First-principles data

| crystal | space group | theory | result |
|---|---|---|---|
| Mg2Y3Sn | P-3m1 | HSE06 | volume of the unit cell 159.1 Å³; number of atoms in the cell 6 |
| SnGeSeTe | Pm | rev-vdW-DF2 | volume of the conventional unit cell 222.7 Å³; number of atoms in the cell 8 |
| Hf4N3 | R3m | OFR2 | volume of the conventional unit cell (hexagonal axes, 21 atoms) 275.9 Å³ |
| Ca3ZnO4 | I-43m | r2SCAN | volume of the conventional unit cell 813.4 Å³; number of formula units Z 8 |
| Y6RuRh5 | Cmmm | PBEsol | cell volume V (Z = 2) 462.3 Å³ |
| CaInCl3 | Cmcm | PBEsol | conventional cell volume 545.4 Å³; number of formula units Z 4 |
| Li4Rh2ZnPb | R3m | PBE | unit cell volume (hexagonal axes, Z = 3) 360.9 Å³ |
| Ti3Ag2 | I4/mmm | HISS | conventional cell volume (Z = 2) 169.7 Å³; volume per atom 16.97 Å³ |